Crystal & Space group & System & Method & Remark & Result \\
\hline
rock-salt SnSe & - & ε_[110] = +2.4%, uniaxial & DFT-LDA & - & energy relative to the unstrained cell 2.728 meV/atom; uniaxial stress, positive in tension 1.509 GPa \\
cubic perovskite BaMoO3 & Pm-3m, cubic & ε_[111] = -3%, uniaxial & PET-OMAD-S (machine-learned potential) & - & energy relative to the unstrained cell 7.638 meV/atom; uniaxial stress, positive in tension -6.247 GPa \\
HfSiO4 & Cmmm, orthorhombic & (010) plane strained biaxially by -2.4% & MACE-MPA-0 (machine-learned potential) & - & energy relative to the unstrained cell 27.62 meV/atom; mean in-plane stress, positive in tension -19.24 GPa \\
CuAgB2S2Se2 & C2 & -0.8% biaxial strain in the (010) plane & DFT (PBEsol) & - & energy relative to the unstrained cell 0.790 meV/atom; mean in-plane stress, positive in tension -0.995 GPa \\
indium tin sulfide (In2SnS) & I-42d, tetragonal & (001) plane strained biaxially by +1.5% & DFT (PBEsol) & - & energy relative to the unstrained cell 1.937 meV/atom; mean in-plane stress, positive in tension 0.675 GPa \\
Ge7Si3 & R3m & +1.6% biaxial strain in the (11-20) plane & MACE-MPA-0 (machine-learned potential) & - & energy relative to the unstrained cell 5.449 meV/atom; mean in-plane stress, positive in tension 2.376 GPa \\
Hf4TeSe3 & C2, monoclinic & (010) plane strained biaxially by -1.6% & PET-OMAD-S (machine-learned potential) & - & energy relative to the unstrained cell 7.632 meV/atom; mean in-plane stress, positive in tension -3.877 GPa \\
HgZn5S4Te2 & R3 & +1.5% shear strain between [11-20] and [0001] & Stillinger-Weber (force field) & - & energy relative to the unstrained cell 0.469 meV/atom; shear stress 0.419 GPa \\
magnesium zinc oxide (MgZnO2) & P4/nmm, tetragonal & ε_[100] = +3%, uniaxial & r2SCAN meta-GGA & - & energy relative to the unstrained cell 6.633 meV/atom; uniaxial stress, positive in tension 7.401 GPa \\
CuGaSeTe & I212121 & +1.6% biaxial strain in the (100) plane & r²SCAN+rVV10+SOC & - & energy relative to the unstrained cell 3.013 meV/atom; mean in-plane stress, positive in tension 1.225 GPa \\
L12 Au3Cu & - & (110) plane strained biaxially by +1% & PET-OMat-S (machine-learned potential) & - & energy relative to the unstrained cell 1.418 meV/atom; mean in-plane stress, positive in tension 1.408 GPa \\
Zn4SSe3 & I-42m & -1% uniaxial strain along [001] & PET-MAD-S 1.6+D3(BJ) (machine-learned potential) & - & energy relative to the unstrained cell 0.358 meV/atom; uniaxial stress, positive in tension -0.524 GPa \\
titanium gallium silicide (TiGaSi) & Cmcm, orthorhombic & ε_[010] = +0.8%, uniaxial & CHGNet 0.3.0 (machine-learned potential) & - & energy relative to the unstrained cell 0.212 meV/atom; uniaxial stress, positive in tension 0.426 GPa \\
zinc cadmium gallium oxide (ZnCdGa4O8) & C2/m, monoclinic & +2.4% [001]/[010] shear strain & GFN1-xTB (tight binding) & - & energy relative to the unstrained cell 0.442 meV/atom; shear stress 0.514 GPa \\
CsRbTeF6 & P3 & +1% biaxial strain in the (0001) plane & vdW-DF3-opt1 & - & energy relative to the unstrained cell 0.160 meV/atom; mean in-plane stress, positive in tension 0.139 GPa \\
C4H10 & P2_1/c, monoclinic & under biaxial strain of -3.6% in the (001) plane, other dimensions fixed & rVV10 & - & energy relative to the unstrained cell 3.247 meV/atom; mean in-plane stress, positive in tension -1.562 GPa \\
SnSiO4 & P312 & -3% biaxial strain in the (0001) plane & rigid-ion Morse (force field) & - & energy relative to the unstrained cell 15.61 meV/atom; mean in-plane stress, positive in tension -3.808 GPa \\
Mo3WO12 & P1 & -3% biaxial strain in the (001) plane & PET-OMAD-S (machine-learned potential) & - & energy relative to the unstrained cell 5.877 meV/atom; mean in-plane stress, positive in tension -2.593 GPa \\
tantalum boride (TaB) & Cmcm, orthorhombic & +4.5% [100]/[010] shear strain & MACE-MPA-0 (machine-learned potential) & - & energy relative to the unstrained cell 18.31 meV/atom; shear stress 11.49 GPa \\
tantalum niobium nitride (TaNbN2) & Imm2, orthorhombic & (001) plane strained biaxially by +0.8% & PET-MAD-S 1.6 (machine-learned potential) & - & energy relative to the unstrained cell 2.710 meV/atom; mean in-plane stress, positive in tension 4.952 GPa \\
SbOBr & P4/nmm, tetragonal & (001) plane strained biaxially by +3% & PET-OMAD-S+D3(BJ) (machine-learned potential) & doubtful: it relaxed to a cell whose proportions differ from the given one's by over 8% & energy relative to the unstrained cell 15.45 meV/atom; mean in-plane stress, positive in tension 4.370 GPa \\
Cu2O & Pn-3m & +4.5% shear strain between [110] and [001] & rigid-ion Morse (force field) & - & energy relative to the unstrained cell 1.640 meV/atom; shear stress 0.916 GPa \\
yttrium scandium indium nitride (YScIn2N4) & R3m, rhombohedral & -3% [0001] uniaxial strain, lateral dimensions fixed & PET-OMat-S (machine-learned potential) & - & energy relative to the unstrained cell 11.61 meV/atom; uniaxial stress, positive in tension -9.579 GPa \\
magnesium cadmium mercury sulfide (MgCdHg3S5) & R3m, rhombohedral & (10-10) plane strained biaxially by -3% & PBEsol+D3(BJ) & - & energy relative to the unstrained cell 9.206 meV/atom; mean in-plane stress, positive in tension -2.006 GPa \\